First-principles data

Crystal; Symmetry; Case; Method; Remark; Result
KRb₂Ag₃O₆; C2/m; C2/m order with 67% unlike pairs; DFT-HSE06; -; calculated Eg 2.38 eV
La₂RuAu₃Al₄; P4̄m2; -; DFT-r2SCAN; -; "La-site Vzz 3.54 ×10²¹ V/m²; electric field gradient asymmetry η at the lanthanum nucleus 0.06; La quadrupolar coupling magnitude 17.6 MHz; La NQR frequency ν_NQR (highest line) 3.77 MHz; electric field gradient asymmetry η at the ruthenium nucleus 0.00"
C₇H₇NO₃; P1̄; -; r2SCAN+rVV10; -; "elastic constant C11 21.0 GPa; elastic constant C12 4.9 GPa; elastic constant C13 11.0 GPa; elastic constant C22 45.4 GPa; elastic constant C23 5.2 GPa; elastic constant C33 15.4 GPa"
rock salt-structured LiF(001) covered by Ni(001); -; -; r2SCAN+rVV10; -; interfacial distance 2.38 Å
SrSnSe₃; Pnma; at 600 K; r2SCAN+rVV10; -; "lattice thermal conductivity κL 0.94 W/mK; lattice contribution to thermal conductivity in the isotopically pure limit 0.95 W/mK; lattice thermal conductivity κL for 100 nm grains 0.86 W/mK; thermal diffusivity of the lattice 0.59 mm²/s; constant-volume volumetric heat capacity ρc_v 1.59 MJ/(m³ K); mode-heat-capacity-weighted average anharmonic linewidth as a percentage of frequency 4.7"
Na₂CuSi₄O₁₀; P1̄; -; DFT-r2SCAN; -; net magnetic moment μ 0.00 μB per atom
BaPtWO₆; P312; -; DFT-r2SCAN; -; "electron effective mass in the ab plane 2.2 m0; c-axis electron effective mass 34 m0"
ferroelectric orthorhombic HfO₂(110)/monoclinic HfS₃(001); -; -; r2SCAN+rVV10 with HSE06 band edges; -; "valence band offset Ev(HfO₂) − Ev(HfS₃) -0.0193 eV; conduction band offset Ec(HfO₂) − Ec(HfS₃) 4.08 eV"
Y₃AsTe₃; P6₃/m; -; r2SCAN+rVV10; -; "energy above the hull (EAH) 125 meV per atom; crystal binding energy relative to isolated atoms 4.97 eV/atom; mass per unit volume 4.72 g cm⁻³; ΔHf (incl. SOC) -1.595 eV/atom"
Li₃Fe₂HP₄O₁₄; P1̄; -; r2SCAN+U; -; "NN H–O separation 1.19 Å; NN P–O separation 1.50 Å; NN Li–O separation 1.91 Å; NN Fe–O separation 2.01 Å"
Mg2Ni2AgZn5; P4/mbm; -; DFT-r2SCAN; -; "⟨q_Bader⟩(Mg) 1.57 e; ⟨q_Bader⟩(Ni) -0.96 e; ⟨q_Bader⟩(Ag) -0.40 e; ⟨q_Bader⟩(Zn) -0.17 e"
Sc₂InTe; R3m; -; DFT-HSE06; doubtful: it includes the strain energy of another functional's geometry; enthalpy of formation -0.73 eV/atom
FrRuF6; R-3; -; DFT-r2SCAN; doubtful: two programs disagree under PBEsol; lowest optical phonon frequency at Γ (imaginary shown as negative) 58.67 cm^-1
K3AuSe2; R-3c; -; r2SCAN+rVV10; -; electron band mass 0.42 m0
Hg₂GeSiP₄; I4̄; -; DFT-r2SCAN; signs depend on the cell's orientation; "linear electrooptic coefficient r63 (ionic term) -1.11 pm/V; linear electrooptic coefficient r41 (ionic term) -0.17 pm/V; linear electrooptic coefficient r51 (ionic term) -0.09 pm/V; linear electrooptic coefficient r13 (ionic term) -0.19 pm/V"
AlGaAs (Al fraction 0.1875)/AlGaAs (Al fraction 0.6875) interface on a (110) GaAs substrate; -; -; HSE06 with spin–orbit coupling; -; "conduction band offset Ec(Al₀.₆₈₇₅Ga₀.₃₁₂₅As) − Ec(Al₀.₁₈₇₅Ga₀.₈₁₂₅As) 0.137 eV; valence band offset Ev(Al₀.₁₈₇₅Ga₀.₈₁₂₅As) − Ev(Al₀.₆₈₇₅Ga₀.₃₁₂₅As) 0.279 eV; calculated bandgap of Al₀.₁₈₇₅Ga₀.₈₁₂₅As 1.53 eV; calculated bandgap of Al₀.₆₈₇₅Ga₀.₃₁₂₅As 1.95 eV"
ScZr3Sb2; P4mm; (001) surface; DFT-r2SCAN; -; γ_surf 1.17 J m-2
Li₃Nb₄VO₁₂; P1; -; DFT-HSE06; -; calculated Eg (one spin channel) 1.37 eV
Ga₂Se₂S; I4₁md; at 300 K; r2SCAN+rVV10; -; "κL,a 2.9 W/mK; lattice thermal conductivity along the b axis 2.9 W/mK; c-axis phonon thermal conductivity kph 2.3 W/mK"
La₄FeAu; C2/c; -; DFT-r2SCAN; -; "ρ × λ (worst axis) 38.6 ×10⁻¹⁶ Ω m²; transport spin polarization 14 %"
Sr₃Cu₂Fe₂O₅S₂; I4/mmm; +1% biaxial strain in the (001) plane; DFT-r2SCAN; -; volume per atom 14.6 A^3/atom
ScRuGe; Pnma; -; DFT-r2SCAN; -; "Ru quadrupolar coupling magnitude 37.7 MHz; Ru NQR frequency ν_NQR (highest line) 11.1 MHz; Ge-site Vzz 6.54 ×10²¹ V/m²; electric field gradient asymmetry η at the germanium nucleus 0.13; Ge quadrupolar coupling magnitude 31.0 MHz; Ge NQR frequency ν_NQR (highest line) 5.16 MHz"
Na₂Co(SeO₄)₂·2H₂O; P1̄; -; r2SCAN+U; -; "r.m.s. amplitude of vibration of sodium parallel to the a axis at 298 K 0.129 Å; rms vibrational amplitude of Na in the b direction at 298 K 0.134 Å; rms vibrational amplitude of sodium in the c direction at 298 K 0.168 Å; r.m.s. amplitude of vibration of cobalt parallel to the a axis at 298 K 0.095 Å; rms vibrational amplitude of Co in the b direction at 298 K 0.098 Å; rms vibrational amplitude of cobalt in the c direction at 298 K 0.093 Å"
BaNi₃V₂O₈(OH)₂; R3̄m; -; r2SCAN+U; -; "G 40.9 GPa; Young's modulus (Y) 108 GPa; Poisson's ratio 0.32; mass per unit volume 4.60 g cm⁻³; modulus of hydrostatic compression 102 GPa; elastic anisotropy index Aᵁ 0.37"
PrZn₃MnN₄; P1; -; DFT-r2SCAN; -; enthalpy of formation -0.45 eV/atom
Ag₂Zr(PO₄)₂; P3̄; -; DFT-r2SCAN; -; "G 17.7 GPa; Young's modulus (Y) 49.0 GPa; Poisson's ratio 0.39; mass per unit volume 4.45 g cm⁻³; modulus of hydrostatic compression 68.0 GPa; elastic anisotropy index Aᵁ 3.3"
Sr₂AgAl₇; P4̄m2; -; DFT-r2SCAN; -; "elastic constant C11 97.4 GPa; elastic constant C12 37.6 GPa; elastic constant C13 38.4 GPa; elastic constant C33 121 GPa; elastic constant C44 40.5 GPa; elastic constant C66 36.1 GPa"
Ti₆Pd₇Al₁₆; Fm3̄m; -; DFT-r2SCAN; -; "⟨q_Bader⟩(Ti) 1.04 e; ⟨q_Bader⟩(Pd) -3.86 e; ⟨q_Bader⟩(Al) 1.30 e"
K₂PbGeCl₆; R3; -; DFT-HSE06; -; calculated Eg 3.71 eV
Sr₈PtSi₂O₁₄; C2; -; DFT-r2SCAN; -; "maximum e33 over all directions 0.82 C/m2; hydrostatic piezoelectric strain coefficient (magnitude) 2.4 pC/N; longitudinal piezoelectric g constant maximised over direction 84.4 mV m/N; maximum e31,f 1.15 C/m2; largest piezoelectric energy harvesting (PEH) figure of merit 9.2 GPa"
Mn₃B₇O₁₃I (manganese iodine boracite); F4̄3c; -; DFT-HSE06; -; max abs(m) in Mn atomic spheres 4.22 Bohr magnetons
Cu(NH3)2Cl2; Cmcm; -; r2SCAN+rVV10; -; "elastic constant C44 10.4 GPa; elastic constant C55 10.8 GPa; elastic constant C66 15.2 GPa"